Computed values

| formula | symmetry | case | method | remark | result |
|---|---|---|---|---|---|
| Mg3PtO2(BO3)2 | C2/m | electrons | r²SCAN + spin-orbit coupling | The electrons are so heavy that they may hop rather than move in bands, which the calculation assumes | Seebeck coefficient at 600 K (doping 1e+18 per cm³) -845 μV/K; Seebeck coefficient at 600 K (doping 1e+19 per cm³) -646 μV/K; Seebeck coefficient at 600 K (doping 1e+20 per cm³) -448 μV/K; Seebeck coefficient at 600 K (doping 1e+21 per cm³) -246 μV/K |
| Ta5B6 | Cmmm | at a temperature of 300 K | DFT (r2SCAN) | metallic, and in good metals electrons carry most of the heat; the lattice part leaves out scattering by electrons, so may be too high | lattice thermal conductivity 70 W/(m K); isotopically pure lattice thermal conductivity 71 W/(m K); lattice thermal conductivity in 100 nm grains 27 W/(m K); lattice thermal diffusivity 25 mm²/s; isochoric heat capacity 2.80 MJ/(m³ K); heat capacity weighted anharmonic linewidth percent of frequency 0.35 |
| Sr3MgFe2O9 | P-3m1 | (0001) in-plane biaxial strain of -1.5% | DFT (r2SCAN) | - | strain normal to the (0001) plane 0.926 % |
| Sc3Ni6Ga2 | Im-3m | - | DFT (r2SCAN) | - | states at the Fermi level per eV per atom of its element (Sc 3d) 0.58; states at the Fermi level per eV per atom of its element (Ni 3d) 0.45; states at the Fermi level per eV per atom of its element (Ga 4s) 0.016; states at the Fermi level per eV per atom of its element (Ga 4p) 0.49 |
| BaSrO (Ba content 49.2%) | Fm-3m | disordered solid solution | hybrid DFT (HSE06) | - | theoretical band gap with spin-orbit coupling 3.80 eV |
| ScHf2Zn | I4/mmm | - | DFT (r2SCAN) | - | mean interband ε2 from 800 to 2500 nm 42 |
| RbCdClBr2 | P2_1/m | - | TASK | - | mean electron effective mass 0.65 electron masses |
| CaLa9Y2 | P4/mmm | - | DFT (r2SCAN) | - | log moment slope with log volume 1.14; hydrostatic bulk modulus 25.2 GPa |
| ordered Mg0.5Cd0.5Se | P3m1 | point defect Tm_{Cd}, at the chemical potential limit most favorable to the defect | r²SCAN+rVV10 with HSE06 band edges | - | formation energy with Fermi level in mid gap 0.53 eV |
| LaLiO2 | R-3m | - | hybrid DFT (HSE06) | - | lowest optical phonon at the zone centre (negative if imaginary) 171.9 cm⁻¹ |
| C7H5N | Pc | - | r²SCAN+rVV10 | - | theoretical band gap 3.65 eV |
| 1T-TaSe2 | P-3m1 | - | r²SCAN+rVV10 | - | interband ε2 (0.5 eV) 10; interband ε2 (0.75 eV) 14; interband ε2 (1 eV) 16; interband ε2 (1.25 eV) 14; interband ε2 (1.5 eV) 11; interband ε2 (2 eV) 4.2 |
| MnMo2S4 | C2/m | - | DFT (r2SCAN) | - | theoretical least direct gap 0.34 eV |
| Sc14Os3Te8 | P4/mnc | - | r²SCAN+rVV10 | - | volume 23.7 Å³ per atom |
| CsPtF6 | R-3m | - | v2-sregTM | - | density of states within about 0.2 eV of the Fermi level 1.627 states/eV per atom |
| NiRh18Zn10B8 | P4/mbm | - | DFT (r2SCAN) | - | electrons per atom (filled shells, B 2p) 2.4; band centre from the Fermi level (filled shells, B 2p) -4.86 eV |